Compound & Symmetry & Functional & Remark & Result \\
\hline
melt-quenched amorphous Si0.71Ca0.19B0.1O0.38N0.92 & - & r2SCAN with HSE06's shift & a learned potential made the glass & calculated Tauc gap 4.612 eV; refractive index at 633 nm 1.889 \\
francium rubidium ruthenium fluoride (Fr2RbRuF6) & #225 & r²SCAN & - & nearest neighbours (Ru–F) 2.01 Å; nearest neighbours (Rb–F) 2.67 Å; nearest neighbours (Fr–F) 3.33 Å \\